Calculated properties

1. Au5Si3 (space group Imm2): DFT-PBEsol unit cell volume (16 atoms) 275.8 Å³
2. NbW$_5$Ta (space group #42): hybrid DFT (HSE06) volume of the conventional unit cell 456.3 Å³, number of formula units Z 4
3. Al$_2$CuNi$_3$ (space group #123): r2SCAN+rVV10 volume of the conventional unit cell (Z = 1) 68.04 Å³, volume per atom 11.34 Å³
4. In$_2$CuLaSi (space group #44): HISS cell volume V 219.2 Å³, number of formula units Z 2
5. Sn$_2$HgSe$_2$Te (space group #156): DFT (r2SCAN) unit-cell volume (Z = 1) 165.1 Å³, volume per atom 27.52 Å³
6. Al$_4$PtSc$_2$Ge$_2$ (space group #139): SevenNet-0 (machine-learned potential) unit cell volume 326.1 Å³, number of atoms in the cell 18
7. WTaN$_2$ (space group #25): DFT-PBE volume of the conventional unit cell (Z = 1) 42.58 Å³
8. BiCa$_4$Sb$_3$ (space group #221): DFT (r2SCAN) unit cell volume 265.0 Å³, number of formula units Z 1
9. Mn$_2$AgO$_4$ (space group #74): r2SCAN+U unit-cell volume 323.7 Å³, number of formula units Z 4
10. GaSbO$_3$ (space group #160): r2SCAN+rVV10 conventional cell volume (hexagonal axes) 186.6 Å³, number of atoms in the cell 15
11. BaGe$_2$O$_3$ (space group #155): DFT (r2SCAN) unit cell volume (hexagonal axes, Z = 3) 369.7 Å³, volume per atom 20.54 Å³
12. LiSc2NbO6 (space group Pmn21): DFT (r2SCAN) cell volume V (20 atoms) 232.2 Å³, volume per atom 11.61 Å³
13. Li2CuNiF6 (space group P21/c): r2SCAN+U unit cell volume 200.6 Å³, number of formula units Z 2, volume per atom 10.03 Å³
14. Ta3Ge (space group P42/n): DFT (r2SCAN) cell volume 552.0 Å³, number of atoms in the cell 32
15. GaSbO4 (space group F-43m): WC unit cell volume (24 atoms) 620.3 Å³, volume per atom 25.85 Å³
16. Ga3AlN4 (space group Cm): PET-OMat-S (machine-learned potential) unit-cell volume (16 atoms) 195.1 Å³, volume per atom 12.19 Å³
17. Ti5Nb2 (space group C2/c): MACE-MPA-0 (machine-learned potential) unit cell volume (Z = 4) 488.6 Å³
18. YInN2 (space group P4/mmm): DFT-PBE cell volume 56.15 Å³, number of formula units Z 1, volume per atom 14.04 Å³
19. Hg$_2$MgSe$_3$ (space group #44): hybrid DFT (HSE06) conventional cell volume (12 atoms) 340.3 Å³, volume per atom 28.36 Å³
20. Ga$_2$InAs$_3$ (space group #156): GFN1-xTB (tight binding) cell volume V (6 atoms) 147.3 Å³
21. SnAu$_2$Ag$_5$Sb (space group #44): OFR2 conventional cell volume (18 atoms) 349.5 Å³
22. TiCrC2 (space group R-3m): DFT-PBEsol unit cell volume (hexagonal axes, 12 atoms) 107.3 Å³, volume per atom 8.939 Å³
23. Ge2Sb2Se5 (space group Cm): DFT (r2SCAN) unit-cell volume 480.2 Å³, number of atoms in the cell 18
24. Sc4GaN5 (space group R3m): PET-MAD-S 1.6+D3(BJ) (machine-learned potential) volume of the conventional unit cell (hexagonal axes) 409.9 Å³, number of atoms in the cell 30, volume per atom 13.66 Å³
25. Ir$_3$U$_3$Sb$_4$ (space group #220): DFT-PBE unit cell volume (40 atoms) 893.6 Å³
26. KCuZrTe3 (space group P21/m): r2SCAN+rVV10 unit cell volume 355.6 Å³, number of formula units Z 2
27. Ta$_8$Si$_3$C (space group #89): MACE-MPA-0 (machine-learned potential) cell volume V (12 atoms) 186.5 Å³, volume per atom 15.54 Å³
28. scandium chromite (ScCrO$_3$) (space group #161): hybrid DFT (HSE06) conventional cell volume (hexagonal axes) 314.4 Å³, number of formula units Z 6
29. Mo$_7$Ta (space group #71): EAM (force field) cell volume V 253.8 Å³, number of atoms in the cell 16
30. InGaN2 (space group Pmc21): DFT (r2SCAN) unit cell volume 106.7 Å³, number of formula units Z 2
31. LiMgPdSn-type CoFeMnSi: BEEF-vdW unit cell volume (16 atoms) 176.3 Å³
32. SrCoHgGa2 (space group P4/mmm): vdW-DF3-opt2 cell volume (Z = 1) 106.5 Å³